1. Ca1 Ge4 O9 (C2), missing O atom, crystallographic site 4c, frac. coords. [0.22, 0.67, 0.4]: DD-RSH-CAM (remark: further charges may be stable) transition level above valence band (+2/0) 4.68 eV, transition level below conduction band (+2/0) 2.46 eV
2. Sr6Y2Ga4O15 (C2), Mg on Ga's site, site 4c at 0.19 0.07 0.76: HSE06 transition level above valence band (+2/+1) 0.64 eV, transition level below conduction band (+2/+1) 4.59 eV, transition level above valence band (+1/-1) 0.99 eV, transition level below conduction band (+1/-1) 4.24 eV
3. Cd3 Te4 Zn1 (I-42m), interstitial Te: r2SCAN+rVV10 with HSE06 band edges transition level above valence band (+1/0) 0.32 eV, transition level below conduction band (+1/0) 1.39 eV
4. Ag2 Ge1 S3 (Cmc2_1), Ge antisite on the S site, site at 0 0.36 0.83, multiplicity 4, Wyckoff letter a: DD-RSH-CAM (remark: further charges may be stable) transition level above valence band (0/-1) 1.32 eV, transition level below conduction band (0/-1) 0.74 eV
5. O6 Sn1 Ti2 (P-31m), interstitial Sn: r2SCAN with HSE06 band edges (remark: further charges may be stable) transition level above valence band (+4/+3) 3.35 eV, transition level below conduction band (+4/+3) 0.12 eV, transition level above valence band (+3/+2) 3.40 eV, transition level below conduction band (+3/+2) 0.07 eV, transition level above valence band (+2/+1) 3.44 eV, transition level below conduction band (+2/+1) 0.03 eV
6. Ag6 Mo10 O33 (P-1), Nd substituting for Ag, on the 2i (0.16, 0.48, 0.21) site: DD-RSH-CAM (remark: further charges may be stable; 4f levels left out) transition level above valence band (+2/+1) 2.98 eV, transition level below conduction band (+2/+1) 1.27 eV
7. Hg2 Mg1 Te3 (Cmc2_1), missing Te atom, 8b position, fractional coordinates 0.16, 0.33, 0.87: HSE06 (remark: further charges may be stable) transition level above valence band (+2/0) 0.67 eV, transition level below conduction band (+2/0) 0.46 eV
8. magnesium monoxide, pair made of Li substituting for Mg and a missing O atom: HSE06 transition level above valence band (+1/0) 3.24 eV, transition level below conduction band (+1/0) 3.30 eV, transition level above valence band (0/-1) 4.45 eV, transition level below conduction band (0/-1) 2.09 eV
9. ZrO2 (P42/nmc), Rh on Zr's site: DD-RSH-CAM (remark: further charges may be stable) transition level above valence band (-1/-3) 4.19 eV, transition level below conduction band (-1/-3) 2.47 eV
10. Cd2 S1 Se2 Zn1 (Cmc2_1), F substituting for Se: r2SCAN+rVV10 with HSE06 band edges transition level above valence band (+1/-1) 1.62 eV, transition level below conduction band (+1/-1) 0.40 eV
11. hafnium zirconate (Pc), Ti substituting for Hf, chemically ordered alloy: HSE06 transition level above valence band (+1/0) 0.53 eV, transition level below conduction band (+1/0) 5.05 eV, transition level above valence band (0/-1) 3.70 eV, transition level below conduction band (0/-1) 1.88 eV, transition level above valence band (-1/-2) 5.09 eV, transition level below conduction band (-1/-2) 0.50 eV
12. chalcopyrite GaAlAs2 (I-42d), Mg on Ga's site: HSE06 transition level above valence band (0/-1) 0.05 eV, transition level below conduction band (0/-1) 2.03 eV